Simulation summary

1. chromium nickel gallium carbide (Cr$_4$NiGaC$_2$) [P$\bar{6}$m2]: PBEsol unit cell volume (Z = 1) 83.05 Å³, volume per atom 10.38 Å³
2. intermetallic TiTaMoIr [F$\bar{4}$3m]: WC unit cell volume 247.4 Å³, number of atoms in the cell 16
3. AuIn$_3$As$_2$S$_2$ [P$\bar{4}$m2]: BEEF-vdW unit-cell volume 222.7 Å³, number of formula units Z 1, volume per atom 27.84 Å³
4. RhPS [Pca21]: r²SCAN+rVV10 unit cell volume (12 atoms) 180.5 Å³, volume per atom 15.04 Å³
5. hcp Li: PBE cell volume (2 atoms) 40.51 Å³, volume per atom 20.26 Å³
6. zirconium chromium silicide (ZrCrSi$_2$) [Immm]: PBE volume of the unit cell (48 atoms) 714.7 Å³, volume per atom 14.89 Å³
7. hafnium zirconium sulfide (Hf$_2$ZrS$_6$) [Cm]: HSE06 unit cell volume 412.8 Å³, number of formula units Z 2
8. Si$_5$Ge$_3$ [P1]: PET-OMAD-S (machine-learned potential) unit cell volume (8 atoms) 151.3 Å³, volume per atom 18.91 Å³